Simulation summary

[HSE] Pb3Sn2S4Se (I4mm): volume of the unit cell (20 atoms) = 533.3 Å³, volume per atom = 26.66 Å³
[r²SCAN] Mg2Pb3Se3Te2 (Imm2): volume of the unit cell = 566.0 Å³, number of formula units Z = 2
[r²SCAN] Cd2Mg3S2Te3 (R3m): volume of the unit cell (hexagonal axes, 30 atoms) = 899.8 Å³
[GGA-PBEsol] Zr2Ir2GeTe (P-4m2): volume of the unit cell (Z = 1) = 119.3 Å³, volume per atom = 19.88 Å³